We ran DFT (r2SCAN) on the W-Co compound W2Co (I4/mcm) and found that its plasma frequency is 3.27 eV, its rms Fermi velocity is 2.68 ×10⁵ m/s, its resistivity times mean free path is 13.4 ×10⁻¹⁶ Ω m², its lowest plasma frequency is 2.93 eV, its highest plasma frequency is 3.85 eV and its resistivity times mean free path along best axis is 10.0 ×10⁻¹⁶ Ω m². We ran DFT (r2SCAN) on the La-Co-Ni-Ir compound La8CoNiIr2 (Cmmm) and found that its mean Bader basin volume (La) is 31.7 Å³, its mean Bader basin volume (Co) is 30.6 Å³, its mean Bader basin volume (Ni) is 32.2 Å³ and its mean Bader basin volume (Ir) is 38.5 Å³. We ran hybrid DFT (HSE06) on manganese molybdenum oxide (Mn3MoO6) (R3) and found that its net magnetic moment is 0.00 μB per atom. When a Ga-on-Cu substitution in a sheet of copper chromium selenide (Cu2CrSe4) (1 out of 8) is calculated with HISS (remark: doubtful), the electron affinity is 5.58 eV. When Ag2BaSiTe2S2 (C2) is calculated with r2SCAN+rVV10, the distance to the next valence band is 0.71 eV. We ran DFT (r2SCAN) on WKTeO6 (P-31c) and found that its volume is 16.0 Å³ per atom. We ran r2SCAN with HSE06 band edges on a Sr self-interstitial in PbFCl-type strontium fluorochloride (remark: further charges may be stable) and found that its transition level above valence band (+2/+1) is 5.75 eV, its transition level below conduction band (+2/+1) is 1.62 eV, its transition level above valence band (+1/0) is 6.60 eV and its transition level below conduction band (+1/0) is 0.77 eV. When strontium calcium zinc arsenide (SrCaZnAs2) (Cmc21) is calculated with DFT (r2SCAN), the rms displacement along one axis (Ca, 0 K) is 5.0 pm, the rms displacement along one axis (Ca, 300 K) is 9.6 pm, the rms displacement along one axis (Zn, 0 K) is 4.8 pm, the rms displacement along one axis (Zn, 300 K) is 10.5 pm, the rms displacement along one axis (As, 0 K) is 4.2 pm and the rms displacement along one axis (As, 300 K) is 9.1 pm. We ran r2SCAN with spin–orbit coupling on the Ni-Rh-Pt compound Ni2RhPt3 (P4/mmm) and found that its magnetic hardness parameter is 3.83, its bound on the energy product is 63 kJ/m³ and its spin magnetisation is 0.56 T. When Na3NpO4(OH)2·2H2O (P21/c) is calculated with DFT (r2SCAN), the vibrational free energy (50 K) is 142 meV/atom, the vibrational free energy (100 K) is 140 meV/atom, the vibrational free energy (200 K) is 131 meV/atom, the vibrational free energy (298 K) is 115 meV/atom, the vibrational free energy (600 K) is 38 meV/atom and the vibrational free energy (1000 K) is -111 meV/atom. We ran hybrid DFT (HSE06) on lead ruthenium oxide (PbRu2O6) (P-31m) and found that its volume is 13.3 Å³ per atom. We ran DFT (r2SCAN) on the Y-Mg-Zn-Ga compound Y4MgZn2Ga (R-3m) and found that its quadrupole coupling size (Zn) is 3.35 MHz, its highest NQR line (Zn) is 1.01 MHz, its field gradient Vzz (Ga) is 0.24 ×10²¹ V/m², its field gradient's asymmetry (Ga) is 0.00, its quadrupole coupling size (Ga) is 0.989 MHz and its highest NQR line (Ga) is 0.495 MHz. When CaHfAu2 (P4/mmm) is calculated with DFT (r2SCAN), the plasma frequency is 4.68 eV, the rms Fermi velocity is 5.66 ×10⁵ m/s, the resistivity times mean free path is 13.7 ×10⁻¹⁶ Ω m², the lowest plasma frequency is 2.83 eV, the highest plasma frequency is 5.37 eV and the resistivity times mean free path along best axis is 10.9 ×10⁻¹⁶ Ω m². We ran r2SCAN+U on silver magnesium chromium fluoride (AgMgCrF6) (P-31c) (temp. 300 K) and found that its lattice thermal conductivity (a) is 2.6 W/(m K), its lattice thermal conductivity (b) is 2.6 W/(m K) and its lattice thermal conductivity (c) is 1.2 W/(m K). We ran an independent-particle absorption spectrum (r2SCAN, shifted to HSE06's gap) on gadolinium titanium oxide (Gd2TiO5) (Pnma) and found that its computed height of the onset of absorption above the band gap is 0.13 eV, its birefringence at 589 nm is 0.017 and its refractive index at 589 nm is 2.05. When BaTa2O6 (P4/mmm) is calculated with DFT (r2SCAN), the lowest optical phonon at the zone centre (negative if imaginary) is 41.05 cm⁻¹. When the Sc-V-Pt-Sn compound ScVPt2Sn2 (Pmn21) is calculated with DFT (r2SCAN), the field gradient Vzz (Sc) is 0.85 ×10²¹ V/m², the field gradient's asymmetry (Sc) is 0.42, the quadrupole coupling size (Sc) is 4.53 MHz, the highest NQR line (Sc) is 0.954 MHz, the field gradient Vzz (V) is 1.06 ×10²¹ V/m² and the field gradient's asymmetry (V) is 0.85. We ran r2SCAN+rVV10 with HSE06 band edges on a LaMg(100) [Pm-3m]/MgSiN2(100) [Pna21] Schottky contact (remark: this method failed a lab check: a barrier's change between two metals on one substrate) and found that its electron barrier is 2.67 eV and its hole barrier is 2.91 eV. When the Mg-Pd-Au compound MgPdAu6 (Fmmm) is calculated with DFT (r2SCAN), the absorption of a small sphere in water (400 to 700 nm) is 26 μm²/μm³ and the absorption of a small sphere in water (700 to 1350 nm) is 3.3 μm²/μm³. When SrInB2O6 (R-3) is calculated with DFT (r2SCAN), the site moments (O) is 0.11 μB. We ran DFT (PBEsol) on indium aluminum phosphide (InAl2P3) (I-4m2) ([001] axis strained uniaxially by +3%) and found that its computed smallest direct gap is 1.728 eV. We ran r2SCAN+rVV10 on manganese platinum sulfide (Mn2PtS6) (C2/m) and found that its rms displacement at 298 K (S, a) is 0.095 Å, its rms displacement at 298 K (S, b) is 0.082 Å and its rms displacement at 298 K (S, c) is 0.090 Å. We ran DFT (r2SCAN) on NbAs (P63/mmc) and found that its plasma frequency is 3.02 eV, its rms Fermi velocity is 3.51 ×10⁵ m/s, its resistivity times mean free path is 22.1 ×10⁻¹⁶ Ω m², its lowest plasma frequency is 2.97 eV, its highest plasma frequency is 3.11 eV and its resistivity times mean free path along best axis is 21.8 ×10⁻¹⁶ Ω m². When barium palladium fluoride (BaPd2F6) (I4/mmm) is calculated with DFT (r2SCAN), the computed band gap is 0.77 eV.